HfTi6Bi (Amm2)
functional: r2SCAN
magnitude of the Bi quadrupole coupling constant: 95.8 MHz
highest ν<sub>NQR</sub>(Bi): 15.9 MHz

Sr<sub>2</sub>Ir<sub>4</sub>ZnSb<sub>3</sub> (P-4m2)
functional: r2SCAN
magnitude of the Zn quadrupole coupling constant: 3.69 MHz
highest ν<sub>NQR</sub>(Zn): 1.11 MHz

TaNiPt (Ama2)
functional: r2SCAN
magnitude of the Ni quadrupole coupling constant: 11.0 MHz
highest ν<sub>NQR</sub>(Ni): 5.52 MHz

InVTe<sub>2</sub>O<sub>8</sub> (P2<sub>1</sub>/c)
functional: r2SCAN+rVV10
magnitude of the V quadrupole coupling constant: 3.37 MHz
highest ν<sub>NQR</sub>(V): 0.647 MHz

BaCa<sub>2</sub>Pd<sub>2</sub> (C2/m)
functional: r2SCAN
magnitude of the Ca quadrupole coupling constant: 2.48 MHz
highest ν<sub>NQR</sub>(Ca): 0.481 MHz
palladium electric field gradient (V<sub>zz</sub>): 6.47 ×10²¹ V/m²
electric field gradient asymmetry η at the palladium nucleus: 0.10
magnitude of the Pd quadrupole coupling constant: 103 MHz
highest ν<sub>NQR</sub>(Pd): 30.9 MHz

ScZn4Ga2 (Cmmm)
functional: r2SCAN
magnitude of the Ga quadrupole coupling constant: 3.34 MHz
highest ν<sub>NQR</sub>(Ga): 1.92 MHz

Ta3RuAl2C (Fd-3m)
functional: r2SCAN
magnitude of the Ru quadrupole coupling constant: 41.8 MHz
highest ν<sub>NQR</sub>(Ru): 12.5 MHz
aluminum electric field gradient (V<sub>zz</sub>): 1.34 ×10²¹ V/m²
electric field gradient asymmetry η at the aluminum nucleus: 0.00
magnitude of the Al quadrupole coupling constant: 4.74 MHz
highest ν<sub>NQR</sub>(Al): 1.42 MHz

AuInZrTe<sub>3</sub> (P2<sub>1</sub>/m)
functional: r2SCAN+rVV10
magnitude of the Zr quadrupole coupling constant: 16.0 MHz
highest ν<sub>NQR</sub>(Zr): 4.78 MHz

Ca2Ni3RuP4 (P-4m2)
functional: r2SCAN
magnitude of the Ru quadrupole coupling constant: 38.0 MHz
highest ν<sub>NQR</sub>(Ru): 11.4 MHz

SrIrPdIn<sub>2</sub> (P4/nmm)
functional: r2SCAN
magnitude of the Pd quadrupole coupling constant: 89.8 MHz
highest ν<sub>NQR</sub>(Pd): 26.9 MHz

RbNaZn<sub>2</sub>P<sub>2</sub> (P-3m1)
functional: r2SCAN
magnitude of the Na quadrupole coupling constant: 0.398 MHz
highest ν<sub>NQR</sub>(Na): 0.199 MHz
zinc electric field gradient (V<sub>zz</sub>): 14.2 ×10²¹ V/m²
electric field gradient asymmetry η at the zinc nucleus: 0.00
magnitude of the Zn quadrupole coupling constant: 41.9 MHz
highest ν<sub>NQR</sub>(Zn): 12.6 MHz

AuBS2 (C2/c)
functional: r2SCAN+rVV10
magnitude of the B quadrupole coupling constant: 0.211 MHz
sulfur electric field gradient (V<sub>zz</sub>): -11.4 ×10²¹ V/m²
electric field gradient asymmetry η at the sulfur nucleus: 0.10

Mg<sub>3</sub>InGa (P2<sub>1</sub>/m)
functional: r2SCAN
magnitude of the Ga quadrupole coupling constant: 7.36 MHz
highest ν<sub>NQR</sub>(Ga): 3.76 MHz

CuZnP<sub>2</sub>O<sub>7</sub> (P-1)
functional: r2SCAN+U
magnitude of the Zn quadrupole coupling constant: 17.3 MHz
highest ν<sub>NQR</sub>(Zn): 5.00 MHz

vanadium(II) bromide (R-3m)
functional: r2SCAN+U+rVV10
magnitude of the Br quadrupole coupling constant: 20.9 MHz
highest ν<sub>NQR</sub>(Br): 10.6 MHz

K4Al3Si3O12 (P-43n)
functional: r2SCAN
magnitude of the O quadrupole coupling constant: 4.08 MHz
highest ν<sub>NQR</sub>(O): 1.22 MHz

Hf<sub>2</sub>AsPS<sub>2</sub> (Imm2)
functional: r2SCAN
magnitude of the As quadrupole coupling constant: 143 MHz
highest ν<sub>NQR</sub>(As): 75.6 MHz
phosphorus electric field gradient (V<sub>zz</sub>): 8.72 ×10²¹ V/m²
electric field gradient asymmetry η at the phosphorus nucleus: 0.34
sulfur electric field gradient (V<sub>zz</sub>): -1.84 ×10²¹ V/m²
electric field gradient asymmetry η at the sulfur nucleus: 0.52

CrCo<sub>2</sub>Zn (P4/mmm)
functional: r2SCAN
magnitude of the Co quadrupole coupling constant: 24.9 MHz
highest ν<sub>NQR</sub>(Co): 4.90 MHz
zinc electric field gradient (V<sub>zz</sub>): -0.96 ×10²¹ V/m²
electric field gradient asymmetry η at the zinc nucleus: 0.14
magnitude of the Zn quadrupole coupling constant: 2.83 MHz
highest ν<sub>NQR</sub>(Zn): 0.845 MHz

RbSc(SeO<sub>3</sub>)<sub>2</sub> (P6<sub>3</sub>mc)
functional: r2SCAN
magnitude of the Sc quadrupole coupling constant: 8.41 MHz
highest ν<sub>NQR</sub>(Sc): 1.80 MHz

CoPd<sub>2</sub>Sn<sub>4</sub> (R-3m)
functional: r2SCAN
magnitude of the Pd quadrupole coupling constant: 76.6 MHz
highest ν<sub>NQR</sub>(Pd): 23.0 MHz

BaZn<sub>2</sub>F<sub>7</sub> (Cmmm)
functional: r2SCAN
magnitude of the Zn quadrupole coupling constant: 3.47 MHz
highest ν<sub>NQR</sub>(Zn): 0.939 MHz

Na<sub>2</sub>CrSb<sub>2</sub>S<sub>6</sub> (C2/m)
functional: r2SCAN
magnitude of the Cr quadrupole coupling constant: 7.76 MHz
highest ν<sub>NQR</sub>(Cr): 3.96 MHz
antimony electric field gradient (V<sub>zz</sub>): 5.15 ×10²¹ V/m²
electric field gradient asymmetry η at the antimony nucleus: 0.60
magnitude of the Sb quadrupole coupling constant: 67.6 MHz
highest ν<sub>NQR</sub>(Sb): 19.1 MHz

SrInUBr<sub>6</sub> (P-31c)
functional: r2SCAN+U
magnitude of the In quadrupole coupling constant: 10.4 MHz
highest ν<sub>NQR</sub>(In): 1.73 MHz
bromine electric field gradient (V<sub>zz</sub>): -8.40 ×10²¹ V/m²
electric field gradient asymmetry η at the bromine nucleus: 0.64
magnitude of the Br quadrupole coupling constant: 62.7 MHz
highest ν<sub>NQR</sub>(Br): 33.4 MHz

Cs<sub>2</sub>SbBr<sub>5</sub> (I4mm)
functional: r2SCAN+rVV10
magnitude of the Sb quadrupole coupling constant: 184 MHz
highest ν<sub>NQR</sub>(Sb): 55.1 MHz